Simulation summary

Compound	Space group	Theory	μ_Mn [Bohr magnetons]	μ_Ni [Bohr magnetons]
Pd14NiMn	P4/mmm	r²SCAN	4.15	1.17